DFT results

the orthorhombic lanthanum gold selenide La5AuSe4 (011) surface in Immm, No. 71 (terminated by La over Se, La, Se, La, Se, La and Se) was studied in r2SCAN+rVV10, where its electron work function equals 2.6 eV.
Within DFT-r2SCAN, K2PbNpO6 in Fm-3m is found to have an E_hull of 4 meV atom⁻¹, a cohesive energy E_c of 4.78 eV atom⁻¹, a volumetric mass density of 6.82 g/cc and a formation energy with SOC of -2.192 eV atom⁻¹.
Within DFT-r2SCAN, tetragonal lanthanum cobalt silicide LaCo9Si4 in I4/mcm, No. 140 is found to have a magnetic moment of 0.7 μ_B/atom.
Within r2SCAN+U+rVV10, monoclinic KWCl6 (potassium hexachlorotungstate(V)) in C2/c, No. 15 is found to have an E_hull of 0.0 meV atom⁻¹ and a volumetric mass density of 3.54 g/cc.
Within r2SCAN+rVV10, tetragonal rubidium mercury tin selenide Rb2HgSnSe4 in I-42m, No. 121 is found to have a ΔE_f of -0.9 eV atom⁻¹.
Within DFT-HSE06, rhombohedral strontium lutetium oxide Sr3Lu4O9 in R32, No. 155 is found to have a volumetric mass density of 7.407 g/cc, a mean nearest-neighbor separation of 2.237 angstrom, a unit cell dimension a of 5.883 angstrom, a cell length c of 24.83 angstrom and a mean separation ⟨d⟩ between strontium and its 3 closest neighbors of 2.497 angstrom.
Within r2SCAN+rVV10, Fm-3m ThGe(100) on Pnma NiSi(111) is found to have an interfacial work of separation of 2.76 J/m2, a closest atomic contact across the interface of 2.32 angstrom and a ΔΦ (ThGe relative to NiSi) of -0.587 eV.
Measurements on Co2SiO4 (Fd-3m) find a density of 5.173 g/cm³ (γ (spinel), 296 K, X-ray diffraction). Co2SiO4 in Fd-3m was studied in DFT-r2SCAN, where its volumetric mass density equals 5.18 g/cc and its cohesive energy E_c equals 5.53 eV atom⁻¹.
The (001) surface of Ba2Pd2Ga3 in C2/m (ending in half a plane of Ga over Pd) was studied in DFT-r2SCAN, where its isotropic surface stress f (tensile positive) equals 0.2 N/m.
Within DFT-r2SCAN, cubic Pd-Cu-Bi compound Pd2CuBi in Fm-3m, No. 225 is found to have an interband ε_2 at 0.5 eV of 44, an interband ε_2 at 0.75 eV of 33, an interband ε_2 at 1 eV of 20, an interband ε_2 at 1.25 eV of 16, an interband ε_2 at 1.5 eV of 11 and an interband ε_2 at 2 eV of 10.
Within HSE06 + spin-orbit coupling, holes in the valence band of orthorhombic B3CaGaO7 in Cmme, No. 67 is found to have a thermopower S with 1e+18 carriers/cm³ at 300 K of 666 μV/K, a thermopower S with 1e+19 carriers/cm³ at 300 K of 469 μV/K, a thermopower S with 1e+20 carriers/cm³ at 300 K of 284 μV/K and a thermopower S with 1e+21 carriers/cm³ at 300 K of 132 μV/K.
Zn3B7O13Cl in R3c was studied in DFT-r2SCAN, where its optical permittivity ε_opt equals 3.09, its ionic dielectric constant equals 4.73, its RI equals 1.76, its birefringence Δn equals 0.040, its sub-gap reflectivity R equals 0.076 and its optical polarizability equals 21.6 Å³ per formula unit.